Within PBEsol, A15 Ta3Si in Pm-3n is found to have an incompressibility of 212 GPa.